Calculated properties

At the r2SCAN+SOC level, hole transport in Sr₂Ge₃O₈ in C2/m shows a Seebeck coefficient at 900 K (doping 1e+18 per cm³) of 840 μV/K, a Seebeck coefficient at 900 K (doping 1e+19 per cm³) of 641 μV/K, a Seebeck coefficient at 900 K (doping 1e+20 per cm³) of 443 μV/K and a Seebeck coefficient at 900 K (doping 1e+21 per cm³) of 243 μV/K.
According to HSE06+SOC, electrons in the conduction band of beryllium diphosphide (BeP₂) in P2₁/c has a Seebeck coefficient at 900 K (doping 1e+18 per cm³) of -655 μV/K, a Seebeck coefficient at 900 K (doping 1e+19 per cm³) of -457 μV/K, a Seebeck coefficient at 900 K (doping 1e+20 per cm³) of -264 μV/K and a Seebeck coefficient at 900 K (doping 1e+21 per cm³) of -104 μV/K.
According to r2SCAN+SOC, holes in Se2S in P1 (remark: The undoped crystal's own electrons and holes change the coefficient by 10 μV/K or more up to 10¹⁸ per cm³ at 900 K, and the second set's often at heavier doping and lower temperature too. Those values hang on the gap, and on giving electrons and holes the same relaxation time. r2SCAN usually makes a gap too narrow. HSE06 gives these bands a gap of 1.95 eV) has a Seebeck coefficient at 900 K (doping 1e+18 per cm³) of 757 μV/K, a Seebeck coefficient at 900 K (doping 1e+19 per cm³) of 585 μV/K, a Seebeck coefficient at 900 K (doping 1e+20 per cm³) of 388 μV/K and a Seebeck coefficient at 900 K (doping 1e+21 per cm³) of 196 μV/K.
At the r2SCAN+SOC level, electrons in the conduction band of InTeSe₃ in P2₁/m (remark: The undoped crystal's own electrons and holes change the coefficient by 10 μV/K or more up to 10²⁰ per cm³ at 300 K, up to 10²⁰ at 600 K and up to 10²¹ at 900 K, and the second set's often at heavier doping and lower temperature too. Those values, of which some even have their sign reversed, hang on the overlap, and on giving electrons and holes the same relaxation time. r2SCAN can close a real gap. HSE06 gives these bands no gap) shows a Seebeck coefficient at 900 K (doping 1e+18 per cm³) of 18 μV/K, a Seebeck coefficient at 900 K (doping 1e+19 per cm³) of 18 μV/K, a Seebeck coefficient at 900 K (doping 1e+20 per cm³) of 14 μV/K and a Seebeck coefficient at 900 K (doping 1e+21 per cm³) of -16 μV/K.